According to rVV10, type-I clathrate Ba₄Cu₃Ge₂₀ has a unit cell volume of 1295 Å³ and a number of atoms in the cell of 54.
At the DFT-r2SCAN level, corundum-type Mg₄Ta₂O₉ shows a unit cell volume of 322.8 Å³ and a number of atoms in the cell of 30.
At the vdW-DF3-opt2 level, β-alumina (NaAl₁₁O₁₇) shows a unit cell volume of 621.8 Å³ and a number of formula units Z of 2.
According to DFT-r2SCAN, Y₈C₂SeS₃ (C2/m) has a unit cell volume of 650.5 Å³ and a number of formula units Z of 2.
According to DFT-r2SCAN, AgAs₆ (R-3) has a unit cell volume (hexagonal axes) of 467.7 Å³ and a number of formula units Z of 3.
At the r2SCAN+rVV10 level, TaW₂B₄ (Immm) shows a unit cell volume (14 atoms) of 136.6 Å³.
At the DFT-r2SCAN level, Fe₂Pt₃Ni (C2/m) shows a unit cell volume (Z = 2) of 164.4 Å³.
At the DFT-r2SCAN level, GeSi3 (Pmc21) shows a unit cell volume of 165.4 Å³ and a number of formula units Z of 2.
At the DFT-r2SCAN level, In₃PAs₂ (Pmm2) shows a unit cell volume of 330.5 Å³, a number of atoms in the cell of 12 and a volume per atom of 27.54 Å³.
According to DFT-r2SCAN, Ag₂BiCuF₈ (P-1) has a unit cell volume of 168.8 Å³ and a number of atoms in the cell of 12.
At the GFN1-xTB (tight binding) level, SnGe₅ (P3m1) shows a unit cell volume of 153.5 Å³ and a number of formula units Z of 1.
At the r2SCAN+rVV10 level, KAg2LaTe4 (Cc) shows a unit cell volume (Z = 4) of 944.0 Å³.
At the DFT-HSE06 level, Sr₅Bi₂O₂ (P4/mmm) shows a unit cell volume of 260.1 Å³, a number of atoms in the cell of 9 and a volume per atom of 28.90 Å³.
At the DFT (LDA) level, V2GaO4 (Fd-3m) shows a unit cell volume of 541.8 Å³, a number of formula units Z of 8 and a volume per atom of 9.675 Å³.
According to MACE-MPA-0 (machine-learned potential), Nb₆Cr (C2/m) has a unit cell volume (14 atoms) of 241.4 Å³.
At the DFT-r2SCAN level, CaTi₂S₄ (P-1) shows a unit cell volume (14 atoms) of 284.5 Å³.